First-principles data

Task: estimate the r²SCAN+rVV10 shifted to the HSE06 gap result for C10H8N4O6V (P21).
Answer: refractive index at 589 nm (nearly perpendicular to the ab plane) 1.74, refractive index at 589 nm (at 4° from a) 1.83 and refractive index at 589 nm (along b) 1.93